Calculated properties

- Nb2 Ti3 V4 (P3̄m1), +1% biaxial strain in the (0001) plane: DFT-r2SCAN strain normal to the (0001) plane -1.141 %
- Cd1 Pb3 Te4 (R3̄m), -2.4% biaxial strain in the (0001) plane: DFT-HSE06 strain normal to the (0001) plane 2.510 %
- CaSn2Te3 (P-3m1), +1% biaxial strain in the (0001) plane: DFT-HSE06 strain normal to the (0001) plane -0.945 %
- Ba1 I1 Lu1 O6 (P312), +1% biaxial strain in the (0001) plane: DFT-HSE06 strain normal to the (0001) plane -0.995 %